DFT results

Formula  Symmetry  Case  Functional  Remark  Result
MnRu6Si5  P-3m1  -  r²SCAN  -  total magnetic moment per atom 0.3 Bohr magnetons per atom
Cd3K2GeP4(111)  No. 8  -  r²SCAN  -  specific surface energy 0.3 J/m^2
GeTaF7  P21/m  -  r2SCAN+rVV10  -  density 5.53 g/cm3
BeZn3Te4  No. 121  point defect F_Te  r2SCAN+rVV10 with HSE06 band edges  -  no. of unpaired electrons for defect charge +1 0.00; no. of unpaired electrons for defect charge -1 0.00; no. of unpaired electrons for defect charge -2 1; no. of unpaired electrons for defect charge -3 0.00
Cu2Mg3Sc2  No. 65  neutral point defect V_Mg, 2a site (0, 0, 0), Mg-rich conditions  r²SCAN  -  unrelaxed defect formation energy 0.99 eV; net magnetic moment change Δμ 0.0 μ_B
ZnCaSi2N4  No. 82  -  r²SCAN  -  Fröhlich α (electrons) 1.01; electron-polaron binding energy Eb 75 meV; m*_pol (electron) 0.43 m_0; dimensionless Fröhlich hole–phonon coupling constant 3.27; h⁺ polaron binding energy 252 meV; h⁺ polaron eff. mass 7.3 m_0
non-crystalline O0.6Y0.4  -  point defect Be_Y, mean across sites  HSE  this method missed its lab check; a learned potential made the glass  vertical charge transition level above the VBM, charge 0 to -1 2.60 eV; 0 → -1 charge transition level below the conduction band bottom, atoms fixed in the relaxed structure of charge state 0 2.60 eV
RhNb2Si2  No. 127  -  r²SCAN  -  ωp 2.91 eV; square root of the mean-square Fermi velocity 2.74 ×10⁵ m/s; bulk resistivity × electron mean free path 18.1 ×10⁻¹⁶ Ω m²; ωp,min 2.87 eV; maximum plasma energy ħω_p 3.00 eV; best-axis ρλ 15.4 ×10⁻¹⁶ Ω m²
I-4 ZnAl2Se4(100) on Fdd2 TiP2S6(100)  -  -  r2SCAN+rVV10 with HSE06 band edges  -  VBM of ZnAl2Se4 relative to TiP2S6 0.13 eV; CBM of ZnAl2Se4 relative to TiP2S6 1.03 eV
Al9Ir2  No. 14  -  r²SCAN  -  theoretical E_gap with SO coupling 0.00 eV
Ga3Ru4Mo  No. 139  -  r²SCAN  -  EFG tensor eigenvalue Vzz for Mo -0.32 ×10²¹ V/m²; ηQ(Mo) 0.00; Mo NQCC (absolute value) 0.169 MHz; highest pure quadrupole resonance frequency of molybdenum 0.051 MHz; EFG tensor eigenvalue Vzz for Ru 2.43 ×10²¹ V/m²; ηQ(Ru) 0.73
Ta2Rb3AsS11  No. 9  -  r2SCAN+rVV10, corrected for spin-orbit coupling  -  E_form -1.0 eV/atom
IrVCaGe2  No. 119  -  DFT-LDA  -  cell volume per atom 17 Å^3/atom
PdSrBaF6  No. 41  -  r2SCAN + spin-orbit coupling  -  r2SCAN band gap with spin-orbit coupling 2.05 eV
Mg5Ga6  Cmmm  -  r²SCAN  -  bare intraband plasma frequency ħω_p 6.07 eV; minimum unscreened plasma energy over polarizations 3.25 eV; lowest plasmon energy 13.23 eV; solar energy absorption of an opaque layer 34 %; light transmittance τv of a 10 nm layer 13 %; width of the hyperbolic region 0.34 eV
hexagonal copper monoselenide  -  conduction electrons  r2SCAN + spin-orbit coupling  The undoped crystal's own electrons and holes change the coefficient by 10 μV/K or more up to 10²¹ per cm³ at 300 K, up to 10²¹ at 600 K and up to 10²¹ at 900 K, and the second set's often at heavier doping and lower temperature too. Those values, of which some even have their sign reversed, hang on the overlap, and on giving electrons and holes the same relaxation time. r2SCAN can close a real gap  S (600 K, doping 1e+18 cm⁻³) 16 uV/K; S (600 K, doping 1e+19 cm⁻³) 16 uV/K; S (600 K, doping 1e+20 cm⁻³) 16 uV/K; S (600 K, doping 1e+21 cm⁻³) 19 uV/K
Y2Mg3Rh2  C2/m  -  r²SCAN  -  N_4d(EF) of Y in states/(eV·Y atom) 0.79; N_4d(EF) of Rh in states/(eV·Rh atom) 0.34
V3Te  Pm-3n  -  MS-PBEl  -  cell volume per atom 15 Å^3/atom
AuIrMoV  No. 47  -  HSEsol  -  cell volume per atom 14 Å^3/atom
ZnIrCa2C  No. 123  -  r²SCAN  -  bulk modulus K 81 GPa
SnHgCu2Te4  No. 121  point defect H_i  HSE  -  trap level Et − Ev (1+/0) 0.39 eV; trap depth Ec − Et (1+/0) 0.00 eV
Rh2MnHf  No. 123  -  r²SCAN  -  N_5d(EF) of Hf in states/(eV·Hf atom) 0.17; N_3d(EF) of Mn in states/(eV·Mn atom) 0.16; N_4d(EF) of Rh in states/(eV·Rh atom) 0.19
wurtzite CoO  P63mc  -  r2SCAN+U shifted to the HSE06 gap  -  theoretical E_onset − Eg 1.17 eV; photon energy hν at the 10 per micron onset of direct absorption 4.05 eV; direct contribution to the absorption coefficient at 589 nm 0.00 per μm; ideal solar cell efficiency η (thickness L = 0.5 μm, direct absorption) 2.6 %
4H-SiC(0001)–TiCo3 interface  -  -  r2SCAN with HSE06 band edges  this method failed its lab check  n-type barrier height 1.27 eV; p-type barrier height 1.87 eV